First-principles data

rhombohedral AlF3 by BLYP → volume of the unit cell (hexagonal axes) 293.6 Å³, number of formula units Z 6
AlSc2In (P4/mmm) by GGA-PBEsol → unit cell volume 81.10 Å³, number of formula units Z 1, volume per atom 20.28 Å³
Hf2Ni2Si3 (Cmcm) by r²SCAN → unit-cell volume 401.0 Å³, number of formula units Z 4
La4SnPb3O4 (I4mm) by GGA-PBEsol → unit cell volume (Z = 2) 559.1 Å³
TlBi (Pm-3m) by r²SCAN → unit-cell volume 61.85 Å³, number of formula units Z 1, volume per atom 30.92 Å³
SiBiS3 (P-31m) by rVV10 → unit-cell volume (10 atoms) 250.5 Å³, volume per atom 25.05 Å³
Tl2Mo3Te3 (P-6m2) by r²SCAN+rVV10 → unit cell volume (16 atoms) 438.4 Å³
Ga4PSb3 (P-4m2) by GGA-PBEsol → volume of the unit cell 209.8 Å³, number of formula units Z 1, volume per atom 26.23 Å³
NbVB2 (Pm) by GGA-PBEsol → unit cell volume (4 atoms) 40.47 Å³
TlMgInCl6 (P312) by LDA → cell volume 240.1 Å³, number of atoms in the cell 9, volume per atom 26.67 Å³
Sc5Al3 (P4/mmm) by GGA-PBEsol → volume of the unit cell (8 atoms) 161.3 Å³, volume per atom 20.16 Å³
PdAgZnTl (F-43m) by GGA-PBEsol → volume of the conventional unit cell (16 atoms) 271.5 Å³, volume per atom 16.97 Å³
Mo3W3Pt2 (R32) by WC → cell volume V (hexagonal axes, 24 atoms) 372.2 Å³
Cs2MgBr4 (I4/mmm) by r²SCAN+rVV10 → cell volume 502.3 Å³, number of atoms in the cell 14
Mg2SeTe (Pmn2_1) by PET-MAD-S 1.6 (machine-learned potential) → cell volume 238.9 Å³, number of formula units Z 2
Cs4Ag2AsBi (Amm2) by r²SCAN → unit cell volume (Z = 2) 654.1 Å³
RbS2VO7 (P1) by PBE+U → conventional cell volume 346.9 Å³, number of formula units Z 2, volume per atom 15.77 Å³
NaAuC2 (C2/m) by r²SCAN → unit-cell volume 144.5 Å³, number of formula units Z 2, volume per atom 18.06 Å³
Cs2SnClI5 (I4mm) by r²SCAN → unit cell volume (18 atoms) 800.8 Å³
InSbO3 (P2_1) by r²SCAN+rVV10 → unit cell volume (Z = 6) 450.9 Å³, volume per atom 15.03 Å³
zircon-type GdVO4 by r²SCAN → unit cell volume 330.0 Å³, number of atoms in the cell 24, volume per atom 13.75 Å³
Ta4CuAl3 (P3m1) by SevenNet-l3i5 (machine-learned potential) → unit cell volume 135.2 Å³, number of formula units Z 1
MgAgCl3 (R-3) by r²SCAN → unit cell volume (hexagonal axes, 30 atoms) 669.7 Å³
Mn7InN2 (P4/mmm) by r²SCAN → unit-cell volume 131.2 Å³, number of atoms in the cell 10
wurtzite CdO (P6_3mc) by LDA → volume of the conventional unit cell (Z = 2) 62.48 Å³, volume per atom 15.62 Å³
KHI2 (P6_3/mmc) by r²SCAN → volume of the conventional unit cell 367.8 Å³, number of atoms in the cell 8
AcNiGaGe2 (I4mm) by r²SCAN → unit-cell volume 196.8 Å³, number of atoms in the cell 10
GeO2 (I-4m2) by LDA → conventional cell volume (24 atoms) 381.1 Å³
HfTi2Ru4Al (Pmmm) by MACE-MPA-0 (machine-learned potential) → volume of the unit cell (8 atoms) 119.9 Å³, volume per atom 14.98 Å³
AgCu2Sn (Amm2) by PET-OMat-S (machine-learned potential) → cell volume 260.3 Å³, number of atoms in the cell 16
NbAu4 (I4/mmm) by HSE → cell volume 174.5 Å³, number of atoms in the cell 10
Ni2AgSn (Ama2) by PET-OMat-S (machine-learned potential) → cell volume V (16 atoms) 238.8 Å³